With HSEsol, we obtain for trigonal Ga₃NAs₂ [P3m1, trigonal] a conventional cell volume of 110.1 Å³ and a number of atoms in the cell of 6.
Calculations on rhombohedral Ta₇Mo [R3̄m, rhombohedral] with optB88-vdW yield a unit cell volume (hexagonal axes) of 427.6 Å³ and a number of formula units Z of 3.
Calculations on tetragonal ZnIn₂ [I4/mcm, tetragonal] with DFT-PBE yield a cell volume V (Z = 4) of 275.6 Å³.
With DFT-PBEsol, we obtain for SnO2 [Pbca] a cell volume V (Z = 8) of 306.5 Å³ and a volume per atom of 12.77 Å³.